With r2SCAN, we obtain for HfW2O6 (P-31m, no. 162) a conventional cell volume (9 atoms) of 103.6 Å³ and a volume per atom of 11.51 Å³.
With PBEsol, we obtain for hexagonal Gd2O3 (P-3m1, no. 164) a conventional cell volume of 69.37 Å³ and a number of atoms in the cell of 5.
Calculations on Hf4C3Sb (P6_3/mmc, no. 194) with r2SCAN yield a volume of the conventional unit cell (16 atoms) of 237.3 Å³.
With SevenNet-0 (machine-learned potential), we obtain for YInSc2O6 (R32, no. 155) a volume of the unit cell (hexagonal axes) of 385.1 Å³, a number of atoms in the cell of 30 and a volume per atom of 12.84 Å³.
Calculations on KCoO2 (I-4, no. 82) with PET-OMat-S (machine-learned potential) yield a volume of the conventional unit cell (Z = 4) of 250.3 Å³ and a volume per atom of 15.64 Å³.
With SevenNet-l3i5 (machine-learned potential), we obtain for Rb3SeF (Pm-3m) a volume of the unit cell (Z = 1) of 162.0 Å³.
With revPBE, we obtain for Sr2InNbO6 (P21/c) a unit-cell volume of 281.0 Å³ and a number of atoms in the cell of 20.
Calculations on MgNi2P2 (Fmmm, no. 69) with PET-OMat-S (machine-learned potential) yield a unit cell volume of 267.9 Å³ and a number of atoms in the cell of 20.